We ran DFT-r2SCAN on CuBC4N4 (copper(I) tetracyanoborate) in No. 215 and found that its volume of the conventional unit cell is 156.2 Å³ and its number of atoms in the cell is 10.
We ran DFT-r2SCAN on ZnGa2SiN4 in No. 121 and found that its volume of the conventional unit cell (16 atoms) is 172.5 Å³.